Formula	Space group	Functional	Fermi-level density of states [per eV per atom]
MgPtNbO6	P42nm	r²SCAN	0.27